Computed values

* tetragonal SrCu2 (I41/amd): r2SCAN cell volume V 263.9 Å³, number of atoms in the cell 12